PBEsol+DMFT predicts that tetragonal Cr₄Fe₃Ni in #115 has a Sommerfeld constant of 33.168 mJ/(mol K²). PBEsol+DMFT gives MgZr3Ti2 in P4/mmm a Sommerfeld constant of 17.898 mJ/(mol K²). PBEsol+DMFT gives tetragonal PdCuAsO in #129 a Sommerfeld constant of 11.092 mJ/(mol K²). PBEsol+DMFT gives hexagonal PbRuO₃ in #194 a Sommerfeld constant of 15.100 mJ/(mol K²). PBEsol+DMFT predicts that chi-WCo₃ (+2.4% isotropic strain within the (0001) plane) has a Sommerfeld constant of 16.432 mJ/(mol K²). PBEsol+DMFT gives orthorhombic V₆CN₅ in #38 (same cell size and shape as Ta₆CN₅) a Sommerfeld constant of 9.95 mJ/(mol K²). PBEsol+DMFT predicts that marcasite-type RuN₂ has a Sommerfeld constant of 3.879 mJ/(mol K²). PBEsol+DMFT predicts that monoclinic TiTaSi₂ in #10 has a Sommerfeld constant of 7.932 mJ/(mol K²). PBEsol+DMFT gives MoZrN2 in P-6m2 a Sommerfeld constant of 4.348 mJ/(mol K²). PBEsol+DMFT gives rhombohedral ordered K₀.₅Na₀.₅TcCl₆ in #166 a Sommerfeld constant of 83.12 mJ/(mol K²). PBEsol+DMFT gives a (10-10)-oriented surface of hexagonal Mg₂Co₃Ga in #194 (d_slab = 4.2 Å) a Sommerfeld constant of 83.28 mJ/(mol K²). PBEsol+DMFT predicts that tetragonal LaRu₂GeP in #107 ((001)-plane biaxial strain: +2%, cell clamped out of plane) has a Sommerfeld constant of 5.005 mJ/(mol K²).